First-principles data

hexagonal Y11La (P6/mmm, No. 191); r2SCAN; electrons per atom (filled shells, La 5d) 2.3; band centre from the Fermi level (filled shells, La 5d) -0.94 eV; electrons per atom (filled shells, La 4f) 0.1; band centre from the Fermi level (filled shells, La 4f) -0.47 eV; electrons per atom (filled shells, Y 4d) 2.0; band centre from the Fermi level (filled shells, Y 4d) -0.88 eV
tetragonal SnGa3Ag12 (P4/mmm, No. 123); r2SCAN; electrons per atom (filled shells, Ag 4d) 9.8; band centre from the Fermi level (filled shells, Ag 4d) -5.08 eV; electrons per atom (filled shells, Ga 4s) 1.5; band centre from the Fermi level (filled shells, Ga 4s) -6.36 eV; electrons per atom (filled shells, Ga 4p) 2.5; band centre from the Fermi level (filled shells, Ga 4p) -3.33 eV